First-principles data

compound & symmetry & functional & result \\
\hline
tetragonal WFeNiIr & I$\bar{4}$m2 & DFT (r2SCAN) & Fermi-level density of states g(E$_{F}$) in the presence of SOC 0.48 per eV per atom; E$_{coh}$ with spin-orbit coupling 5.93 eV/atom \\
tetragonal Hf$_{2}$Ir$_{5}$GaB$_{2}$ & P4/mbm & DFT (r2SCAN) & Fermi-level density of states g(E$_{F}$) in the presence of SOC 0.31 per eV per atom \\